Calculated properties

crystal & space group & case & method & remark & result \\
\hline
Hf$_{2}$FeRu & P4/mmm & - & r²SCAN & - & ε$_{2}$^inter(0.5 eV) 45; ε$_{2}$^inter(0.75 eV) 29; ε$_{2}$^inter(1 eV) 31; ε$_{2}$^inter(1.25 eV) 26; ε$_{2}$^inter(1.5 eV) 23; ε$_{2}$^inter(2 eV) 20 \\
WHf$_{3}$S$_{8}$ & P$\bar{6}$m2 & - & LDA & without LO-TO splitting & highest Γ-point phonon frequency 410 cm^-1 \\
GaB$_{5}$P$_{6}$ & P3m1 & point defect $\mathrm{O_{P}}$ (site 2 of 6), 16.7% O & HISS & - & average DOS within approximately ±0.4 eV of the Fermi level 0.100 states/eV per atom \\
TaNb$_{6}$ & I4/mmm & - & r²SCAN & - & reflectance (λ = 450 nm) 55 %; reflectance (λ = 550 nm) 51 %; reflectance (λ = 633 nm) 52 %; reflectance (λ = 650 nm) 54 % \\
Tl2Pb2O3 & I213 & - & HSE06 with spin-orbit coupling & - & E$_{g}$ (HSE06+SOC) 2.63 eV; HSE06 spin splitting at the valence band maximum 0.000 meV; linear spin-splitting coefficient at the valence band maximum (HSE06) 0.13 eV Å; Rashba contribution to the spin texture at the valence band edge (HSE06) 0.00 %; fraction of the valence-band-edge spin texture along a single axis (HSE06) 33 %; overall proportion of VBM spin polarization along one axis from HSE06 33 % \\
Y2IrGa2 & C2/m & - & r²SCAN & metallic, and in good metals electrons carry most of the heat & ratio of bulk modulus to shear modulus 2.09; longitudinal sound velocity v$_{L}$ 4.37 km s⁻¹; transverse elastic wave velocity v$_{t}$ 2.36 km s⁻¹; Debye-averaged speed of sound 2.64 km s⁻¹; Debye temperature 284 K; κ$_{min}$ 0.66 W/m-K \\
K$_{6}$NbAs$_{4}$ & P6$_{3}$mc & - & HSE06 & - & calculated bandgap E$_{g}$ for a single spin orientation 1.95 eV \\
La$_{2}$Mg$_{3}$Ni$_{2}$Al & Cm & - & r²SCAN & - & perceptual lightness L* 82; a* value -1; CIE b* 0.00; CIELAB chroma 1 \\
hexagonal nickel nitride & - & +1% biaxial strain in the (10-10) plane & PBEsol+DMFT & - & largest screened d-shell local moment in the paramagnetic phase 0.098 μB; largest instantaneous d-shell moment m$_{inst}$ 1.074 μB; mass enhancement m*/m 1.554 \\
Pd2CuAl3 & P-3m1 & - & r²SCAN & - & C$_{11}$ 269 GPa; C$_{12}$ 116 GPa; C$_{13}$ 94.7 GPa; C$_{33}$ 297 GPa; C$_{44}$ 51.2 GPa; C$_{14}$ 32.8 GPa \\
Mo$_{2}$Co$_{3}$Ga & P6$_{3}$/mmc & - & r²SCAN & - & magnetic Curie temperature 1020 K; mean-field critical temperature 1750 K; Curie–Weiss temperature 1750 K; energy span of the magnon dispersion 673 meV \\
Bi$_{2}$CoPd$_{3}$O$_{8}$ & P$\bar{1}$ & - & HSE06 & - & calculated E$_{gap}$ 0.0 eV \\
(201)-oriented BaPtGa surface & P2$_{1}$3 & - & r²SCAN & - & surface energy 0.7 J/m² \\
NdPmO$_{2}$S & P3m1 & - & r²SCAN & - & electron band mass 0.66 m_e \\
Mg30ZnMnO32 & P4/mmm & - & r2SCAN+U & - & magnetisation μ$_{0M}$ 0.097 T \\
CaPd$_{4}$Sn$_{12}$ & Im$\bar{3}$ & - & r²SCAN & - & spectral position of the reflectivity minimum 670 nm; reflectance at the local minimum of the reflection spectrum 63 % \\